First-principles data

| Crystal | Space group | System | Method | Result |
|---|---|---|---|---|
| ScRhO3 | P21/c | (001) surface, ending in half a plane of O over Sc, Sc, 2 O, 2 O, 4 Rh, 2 O, 2 O, Sc, Sc and 4 O, from the bulk band edges | HSE06 | surface electron affinity χ 2.83 eV |
| SrTeO3·H2O(010) | #14 | O-terminated, with Te beneath, from the bulk band edges | r2SCAN+rVV10 | surface electron affinity χ 2.37 eV |
| ordered InAs0.5P0.5(001) | #115 | terminated by a half-occupied layer of In, with P beneath, from the bulk band edges | r2SCAN+rVV10 | surface electron affinity χ 4.34 eV |
| Cd3Se2Te(010) | #44 | 13.2 Å film | PBEsol | surface electron affinity χ 4.41 eV |
| Cu2CdSiS4 | Pmn21 | (110) surface, ending in CdS over CuS, from the bulk band edges | HSE06 | surface electron affinity χ 3.30 eV |
| ordered In0.75Al0.25P(110) | #215 | InAlP2-terminated, with P beneath, from the bulk band edges | r2SCAN | surface electron affinity χ 3.94 eV |
| ordered GeSe0.5S0.5(001) | #11 | Ge-terminated, with S beneath, from the bulk band edges | r2SCAN+rVV10 | surface electron affinity χ 3.69 eV |
| Al2TiO5(110) | #36 | terminated by 2 O, with O beneath, from the bulk band edges | HSE06 | surface electron affinity χ 3.02 eV |
| BeZn2SSe2(100) | #44 | 3.8 Å film | HSE06 | surface electron affinity χ 2.64 eV |
| ZrS2I2 | - | sheet | HSE12 | electron affinity χ 4.23 eV |
| Y2SnSe4(20-1) | #12 | Se-terminated, with Y beneath, from the bulk band edges | r2SCAN+rVV10 | surface electron affinity χ 3.78 eV |
| NaMg(SO4)F(110) | #15 | O-terminated, with NaSO beneath, from the bulk band edges | HSE06 | surface electron affinity χ 1.48 eV |
| Ba2SrRhO6(001) | #12 | terminated by a half-occupied layer of Sr, with O beneath, from the bulk band edges | HSE06 | surface electron affinity χ 2.04 eV |
| Ca5Si2N6(11-2) | #12 | Ca-terminated, with Ca2N2 beneath, from the bulk band edges | r2SCAN | surface electron affinity χ -0.08 eV |
| PtS(101) | #84 | Pt-terminated, with 2 S beneath, from the bulk band edges | HSE06 | surface electron affinity χ 4.65 eV |
| Ag2CdGeS4(100) | #121 | 11.2 Å film | HSE12 | surface electron affinity χ 4.78 eV |